YScPdZn [P4mm] by DFT (r2SCAN) -> bulk modulus B 87 GPa
ScGa2AlN4 [Pmm2, no. 25] by DFT-PBEsol -> bulk modulus B 176 GPa
CaPt2Al [Pmmn] by DFT (r2SCAN) -> bulk modulus B 72 GPa
Cd4ZnSe5 [R3m, no. 160] by r2SCAN+rVV10 -> bulk modulus B 56 GPa
Na2UF8 [I4/mmm, no. 139] by DFT (r2SCAN) -> bulk modulus B 28 GPa
In2AlP2As [P3m1] by N12 -> bulk modulus B 72 GPa
Ba2HfTiO6 [Fm-3m] by DFT (r2SCAN) -> bulk modulus B 176 GPa
scandium orthoaluminate [P2_1/m, no. 11] by GAM -> bulk modulus B 141 GPa [expt.: ScAlO3 (orthorhombic perovskite, Pnma): bulk modulus 232 GPa (298 K)]